Nb2O8TiW (Cmmm, no. 65) by PBEsol+DMFT => electronic heat capacity coefficient γ 17.30 mJ/(mol K²)